{"formula": "CsAgF3", "sg": "I4/mcm", "case": "(101) surface, terminated by half a layer of CsF, with F beneath", "xc": "DFT-r2SCAN", "γ_surf [J m⁻²]": 0.47}
{"formula": "La5In3O", "sg": "I4/mcm", "xc": "DFT-r2SCAN", "remark": "metallic, and in good metals electrons carry most of the heat", "Pugh's ratio B/G": 1.77, "speed of sound (longitudinal) [km/s]": 3.60, "shear-wave speed c_s [km/s]": 2.04, "average acoustic velocity [km/s]": 2.27, "Debye temp. [K]": 216, "minimum lattice thermal conductivity [W m-1 K-1]": 0.43}
{"formula": "Ca4In2N", "sg": "I41/amd", "xc": "DFT-r2SCAN", "shear modulus G [GPa]": 36.4, "Young's modulus [GPa]": 87.0, "Poisson's coefficient ν": 0.20, "D_calc [g/cm3]": 3.86, "K [GPa]": 47.6, "universal anisotropic index": 0.23, "observed": "Ca4In2N (tetragonal): density = 3.82 g/cm³ (X-ray density from lattice parameters)"}
{"formula": "Rb8ZrMo6O24", "sg": "C2/m", "xc": "DFT-r2SCAN", "shear modulus G [GPa]": 11.2, "Young's modulus [GPa]": 29.6, "Poisson's coefficient ν": 0.33, "D_calc [g/cm3]": 4.03, "K [GPa]": 28.0, "universal anisotropic index": 1.4}
{"formula": "Ag2HgGeS4", "sg": "Pc", "xc": "DFT-r2SCAN", "calculated E_g^dir [eV]": 0.87, "calculated band gap including spin-orbit coupling [eV]": 0.85}
{"formula": "Sn4SSe2Te", "sg": "R3m", "xc": "DFT-HSE06", "calculated electronic band gap [eV]": 0.34}
{"formula": "Pt7Ni", "sg": "Fm-3m", "xc": "PBEsol+DMFT", "largest screened d-shell local moment in the paramagnetic phase [Bohr magnetons]": 0.800, "instantaneous d-shell moment (maximum over sites) [Bohr magnetons]": 1.054}
{"formula": "Cr3B4", "sg": "Immm", "xc": "DFT-r2SCAN", "Cr-projected ⟨ω_ph⟩ [cm⁻¹]": 264, "B-projected ⟨ω_ph⟩ [cm⁻¹]": 636}